Calculated properties

- IrPt6Rh (space group C2/m): DFT-r2SCAN E_hull 35 meV/atom, cohesive energy E_c 5.81 eV per atom, electronic density of states at the Fermi level N(E_F) 1.31 per eV per atom, Sommerfeld constant without mass enhancement 24.72 mJ/(mol K²), theoretical density 20.29 g/cm³, ΔH_f (incl. SOC) 0.023 eV per atom